Calculated properties

r²SCAN gives Ta3S2 (Aem2, #39) a formation energy of -0.9 eV/atom. HSE predicts that NaCuMnTe2 (R3m, #160) has a calculated band gap of 1.4 eV. r²SCAN predicts that Ba2ZnTeO6 (R-3m, #166) has a formation energy of -2.2 eV/atom. r²SCAN predicts that Ti6Co16Si7 (R-3m, #166) has a density of 7.09 g/cm³, an energy above competing phases of 15 meV/atom, a cohesive energy of 5.29 eV/atom and a states at Fermi level of 0.28 per eV per atom.